r²SCAN + spin-orbit coupling predicts that BaCoGe (Cmme, No. 67) has an orbital moments (spins along a, Co) of 0.082 μB and an orbital moments (spins along b, Co) of 0.074 μB.

r²SCAN + spin-orbit coupling gives La2Mn3RhP4 (P-4m2) an orbital moments (spins along a, Rh) of -0.007 μB.

r²SCAN + spin-orbit coupling predicts that HfZrCoNi (F-43m) has an orbital moments (spins along a, Hf) of -0.008 μB, an orbital moments (spins along a, Zr) of -0.015 μB, an orbital moments (spins along a, Co) of 0.059 μB and an orbital moments (spins along a, Ni) of 0.034 μB.

r²SCAN + spin-orbit coupling predicts that Nb2Fe3Rh (P63/mmc) has an orbital moments (spins along a, Nb) of -0.004 μB and an orbital moments (spins along a, Fe) of 0.054 μB.

r²SCAN + spin-orbit coupling gives Nb2CoPt5 (Amm2, No. 38) an orbital moments (spins along a, Co) of 0.063 μB.

r²SCAN + spin-orbit coupling predicts that RuRh2Pt9 (P4/mmm, No. 123) has an orbital moments (spins along a, Ru) of 0.086 μB, an orbital moments (spins along a, Rh) of 0.011 μB, an orbital moments (spins along c, Ru) of 0.092 μB and an orbital moments (spins along c, Rh) of 0.010 μB.

r²SCAN + spin-orbit coupling gives CaLaCo (Cmcm, No. 63) an orbital moments (spins along [1 0.04 0], Co) of 0.062 μB and an orbital moments (spins along c, Co) of 0.062 μB.

r²SCAN + spin-orbit coupling predicts that CrAl10 (Fd-3m, No. 227) has an orbital moments (spins along a, Cr) of -0.007 μB.